Computed values

K1 La2 Nb1 O6 (space group C2/m, No. 12), biaxial ε$_{∥}$ = +2%, (001) plane by HSE06 -> lowest optical-branch frequency at the BZ center (negative for an imaginary mode) 81.85 1/cm
LaCrO3 (space group R-3c), -1.5% biaxial strain in the (10-10) plane by mBJ -> calculated bandgap 3.05 eV; vs observed: unstrained LaCrO3 (orthorhombic, Pnma): optical gap 3.4 eV (optical measurement)
GeTe (germanium telluride) (space group R$\bar{3}$m, No. 166) by LDA (remark: without LO-TO splitting) -> top zone-centre optical mode 200 1/cm; vs observed: GeTe (rhombohedral, R3m): highest zone-centre phonon 123 cm⁻¹ (A1 mode, Raman)
Al1 Cr2 Na3 Se6 (space group C2/m, No. 12) by r2SCAN -> 3p orbital population per Al atom (occupied states) 1.7, 3d orbital population per Cr atom (occupied states) 4.7, VBM-referenced center of mass of the occupied Cr 3d partial DOS -1.95 eV, 4p orbital population per Se atom (occupied states) 4.8, VBM-referenced center of mass of the occupied Se 4p partial DOS -2.44 eV